BaPt2O4 (space group I41/a) | r2SCAN meta-GGA | mean Bader charge (Ba): 1.64 e | mean Bader charge (Pt): 1.17 e | mean Bader charge (O): -0.99 e
ZrTeSe (space group P63mc) | r2SCAN+rVV10 | elastic constant (C11): 89.8 GPa | elastic constant (C12): 20.8 GPa | elastic constant (C13): 10.4 GPa | elastic constant (C33): 32.3 GPa | elastic constant (C44): 5.5 GPa
Li3Ca2TaO6 (space group C2/m) | r2SCAN meta-GGA | formation energy: -2.84 eV per atom
ordered Sn0.25Si0.25Ge0.5 (space group Pmc21) | r2SCAN meta-GGA | lowest optical phonon at the zone centre (negative if imaginary): 46.87 cm⁻¹
MgHfF6 (space group R-3) | r2SCAN meta-GGA | theoretical smallest direct gap: 8.370 eV
Mg4VO5 (space group R-3m) | HSE06 hybrid DFT | theoretical least direct gap: 3.44 eV
La2Rh4ZnSb3 (space group P-4m2) | r2SCAN meta-GGA | plasma frequency: 3.09 eV | rms Fermi velocity: 4.08 ×10⁵ m/s | resistivity times mean free path: 22.2 ×10⁻¹⁶ Ω m² | lowest plasma frequency: 1.93 eV | highest plasma frequency: 3.53 eV | resistivity times mean free path along best axis: 17.2 ×10⁻¹⁶ Ω m²
Sr6In5Al (space group Cmmm) | r2SCAN meta-GGA | volume: 32.9 Å³ per atom
Rh4PtGa (space group Cmmm) | r2SCAN meta-GGA | states at the Fermi level per eV per atom of its element (Rh 4d): 1.33 | states at the Fermi level per eV per atom of its element (Pt 5d): 0.54 | states at the Fermi level per eV per atom of its element (Ga 4s): 0.052 | states at the Fermi level per eV per atom of its element (Ga 4p): 0.12
FeCoNi4S8 (space group I-4m2), Bi substituting for S (next to 1 Co and 3 Ni), 1 in 16 | r2SCAN+rVV10+SOC | density of states within about 0.4 eV of the Fermi level: 0.529 states/eV per atom
SrMg2N2 (space group P-3m1), +1.5% uniaxial strain along [1-100], other dimensions held | PET-OMat-S (machine-learned potential) | energy relative to the unstrained cell: 1.934 meV/atom | uniaxial stress, positive in tension: 2.768 GPa
amorphous aluminum-silicon-oxygen (25 at.% Al, 12.5 at.% Si and 62.5 at.% O), indium substituting for aluminum, mean over sites | HSE06 hybrid DFT (remark: this method failed its lab check; a learned potential made the glass; HSE06 spreads holes too much in silica; the carrier often lies away from the defect) | transition level above valence band (+1/0): 0.64 eV | transition level below conduction band (+1/0): 5.10 eV
CaCo4Zn8 (space group I4/mmm) | r2SCAN meta-GGA | field gradient Vzz (Ca): 3.05 ×10²¹ V/m² | field gradient's asymmetry (Ca): 0.00 | quadrupole coupling size (Ca): 3.01 MHz | highest NQR line (Ca): 0.644 MHz | field gradient Vzz (Co): 2.18 ×10²¹ V/m² | field gradient's asymmetry (Co): 0.99
MgNiScTaO6 (space group R3) | r2SCAN+U | lowest optical vibration at Γ: 188 cm⁻¹
galena (PbS) | HSE06 hybrid DFT | electronic permittivity: 13.4 | refractive index: 3.65 | birefringence: 0.000 | reflectance below the gap: 0.325 | electronic polarisability: 10.1 Å³ per formula unit [experiment: electronic permittivity = 17 (cubic), refractive index = 3.9 (at 589 nm)]
Zn3BeTe4 (space group I-42m), at 300 K | r2SCAN+rVV10 | lattice thermal conductivity (a): 16 W/(m K) | lattice thermal conductivity (b): 16 W/(m K) | lattice thermal conductivity (c): 15 W/(m K)
NiMnI4 (space group R-3m) | r2SCAN+U+rVV10 | Curie Weiss temperature: 1.2 K
Sr4Al6O13 (space group I-43m) | r2SCAN+rVV10 | theoretical band gap: 3.78 eV
V3O5 (space group P-1) | r2SCAN+U fit to orders, Monte Carlo | Curie temperature by the fit to orders: 135 K
cubic GeTe (space group Fm-3m) | DFT-LDA (remark: doubtful: it includes the strain energy of another functional's geometry) | energy relative to the R3m structure: 5.93 meV/atom
Ca16Mg12Al (space group Cm) | r2SCAN meta-GGA | plasma frequency: 1.96 eV | rms Fermi velocity: 2.44 ×10⁵ m/s | resistivity times mean free path: 34.2 ×10⁻¹⁶ Ω m² | lowest plasma frequency: 1.84 eV | highest plasma frequency: 2.03 eV | resistivity times mean free path along best axis: 32.0 ×10⁻¹⁶ Ω m²
ScAsS (space group P4/nmm) | r2SCAN meta-GGA | field gradient Vzz (As): -26.2 ×10²¹ V/m² | field gradient's asymmetry (As): 0.00 | quadrupole coupling size (As): 197 MHz | highest NQR line (As): 98.7 MHz | field gradient Vzz (S): -2.75 ×10²¹ V/m² | field gradient's asymmetry (S): 0.00
La6ON5 (space group C2/m) | r2SCAN meta-GGA | resistivity times mean free path along worst axis: 34.1 ×10⁻¹⁶ Ω m²
RbCuPuCl5 (space group C2/c) | r2SCAN+rVV10 shifted to the HSE06 gap | onset of direct absorption at 1 per μm: 2.91 eV | theoretical onset above band gap: 0.06 eV | onset of direct absorption at 10 per μm: 3.02 eV | direct absorption at 589 nm: 0.00 per μm | efficiency of an ideal solar cell 0.5 μm thick by direct absorption: 5.6 %
CoSbS3 (space group Pnma) | HSE06 hybrid DFT | theoretical least direct gap: 1.67 eV | theoretical band gap with spin-orbit coupling: 1.04 eV | theoretical least direct gap with spin-orbit coupling: 1.65 eV
I41md NbP(101) on Pm-3m RbGeI3(110) | r2SCAN+rVV10 with HSE06 band edges (remark: this method failed a lab check: a barrier's change between two metals on one substrate) | electron barrier: 1.14 eV | hole barrier: -0.782 eV
zincblende InAs | HSE06 with spin–orbit coupling | undoped Seebeck coefficient with scattering by density of states (300 K): -484 μV/K | undoped Seebeck coefficient with scattering by density of states (600 K): -216 μV/K | undoped Seebeck coefficient with scattering by density of states (900 K): -138 μV/K
SrGaN (space group P4/nmm), -2% uniaxial strain along [100] | HSE06 hybrid DFT | theoretical band gap: 0.00 eV
(210)-oriented MnGa2 surface (space group P-1) | r2SCAN meta-GGA | work function: 4.28 eV
(100)-oriented Ba2ZnSbP surface (space group P21/m), top layer P, then Ba | r2SCAN+rVV10 | surface energy: 0.43 J/m²
InGaAs2(001) covered by titanium silicon carbide | r2SCAN meta-GGA | interface energy: -0.598 J/m²
CsYCoCl6 (space group C2) | r2SCAN+U+rVV10 shifted to the HSE06 gap | refractive index at 589 nm (along c): 1.67 | refractive index at 589 nm (along a): 1.68 | refractive index at 589 nm (along b): 1.68